Simulation summary

r²SCAN gives trigonal Li2NbF6 (#162) a cell volume V of 96.75 Å³ and a number of formula units Z of 1.
PET-MAD-S 1.6 (machine-learned potential) gives thortveitite-type Cd2As2O7 (C2/m) a volume of the unit cell (Z = 2) of 302.0 Å³ and a volume per atom of 13.73 Å³.
GGA-PBEsol gives orthorhombic La2S2Se (#71) a unit-cell volume (Z = 2) of 322.2 Å³ and a volume per atom of 32.22 Å³.
r2SCAN+rVV10 gives orthorhombic InAlN2 (#26) a unit cell volume of 101.5 Å³, a number of formula units Z of 2 and a volume per atom of 12.69 Å³.
r²SCAN gives hexagonal Hf6GaSi (#187) a volume of the unit cell of 155.8 Å³ and a number of atoms in the cell of 8.
r²SCAN predicts that monoclinic K2In2SnO6 (#12) has a cell volume V of 340.8 Å³, a number of formula units Z of 2 and a volume per atom of 15.49 Å³.
r2SCAN+rVV10 predicts that cubic Cs2LiLuCl6 (#225) has a unit-cell volume of 1094 Å³ and a number of atoms in the cell of 40.
HSE06 gives monoclinic PdAuO2 (#10) a unit cell volume of 54.72 Å³ and a number of formula units Z of 1.
r²SCAN gives trigonal LaIrCoO6 (#149) a unit-cell volume (Z = 1) of 114.6 Å³.
r²SCAN gives monoclinic Y5Au2 (#15) a unit cell volume (Z = 4) of 793.2 Å³.
GGA-PBEsol predicts that triclinic CsPd14AgBS2 (#1) has a unit-cell volume (19 atoms) of 332.7 Å³.
HSE06 predicts that tetragonal Pd8AsS (#81) has a volume of the unit cell of 150.7 Å³ and a number of atoms in the cell of 10.
HISS predicts that Ti2W (I4/mmm) has a conventional cell volume of 100.0 Å³ and a number of atoms in the cell of 6.
r²SCAN predicts that tetragonal Y2PSe (#141) has a volume of the unit cell (16 atoms) of 373.9 Å³ and a volume per atom of 23.37 Å³.
SevenNet-l3i5 (machine-learned potential) gives trigonal Sc2BAlN4 (#156) a unit cell volume (Z = 1) of 92.18 Å³.
GGA-PBEsol gives tetragonal Hf3ZrCN3 (#107) a volume of the conventional unit cell (16 atoms) of 188.0 Å³ and a volume per atom of 11.75 Å³.
HSE06 predicts that monoclinic Sr2Cu2ThS5 (#12) has a cell volume V of 452.4 Å³ and a number of atoms in the cell of 20.
GGA-PBE gives rhombohedral LiNO3 (lithium nitrate) (#167) a cell volume V (hexagonal axes, Z = 6) of 303.3 Å³.
r2SCANh gives Zn12SnGe5O24 (P1) a conventional cell volume of 562.8 Å³ and a number of atoms in the cell of 42.
GGA-PBE gives CoSi (Pnma) a unit cell volume (Z = 4) of 93.83 Å³.
r²SCAN gives Cd2SnSiAsSb3 (P1) a unit-cell volume (8 atoms) of 247.0 Å³ and a volume per atom of 30.87 Å³.
r2SCAN+U gives trigonal NiF3 (nickel trifluoride) (#150) a cell volume V (Z = 3) of 137.2 Å³.
MACE-MPA-0 (machine-learned potential) gives trigonal Ta3ZrVN5 (#156) a cell volume (10 atoms) of 108.2 Å³.
r2SCAN+rVV10 predicts that wurtzite MgSe (P63mc) has a unit-cell volume (4 atoms) of 104.2 Å³.
r²SCAN gives trigonal In2MoO6 (#150) a volume of the conventional unit cell of 329.7 Å³ and a number of atoms in the cell of 27.
r2SCAN-L predicts that tetragonal InSc2CSn (#123) has a unit cell volume (Z = 1) of 95.37 Å³.
SevenNet-0 (machine-learned potential) predicts that orthorhombic KLaZr2O6 (#38) has a unit cell volume of 295.5 Å³ and a number of atoms in the cell of 20.
PET-OMat-S (machine-learned potential) predicts that Ta2V2GaGe (C2/m) has a unit-cell volume (Z = 2) of 184.2 Å³.
LDA gives NaPd3H2 (Cmmm) a volume of the conventional unit cell (Z = 2) of 129.5 Å³.
LDA predicts that bcc indium has a unit cell volume of 50.52 Å³ and a number of atoms in the cell of 2.
r2SCAN+U+rVV10 predicts that hexagonal AuCrO2 (#194) has a unit cell volume (8 atoms) of 95.44 Å³.
r²SCAN gives Ti2RuMo (P4/mmm) a unit cell volume (Z = 1) of 60.16 Å³.